| crystal | symmetry | theory | principal EFG component Vzz at the Ba site [×10²¹ V/m²] | EFG asymmetry parameter η at the Ba site | size of the Ba NMR quadrupolar coupling CQ [MHz] | principal EFG component Vzz at the Mg site [×10²¹ V/m²] | EFG asymmetry parameter η at the Mg site |
|---|---|---|---|---|---|---|---|
| Al2BaIrMg | P4/mmm | r2SCAN | -0.87 | 0.00 | 4.99 | -5.13 | 0.00 |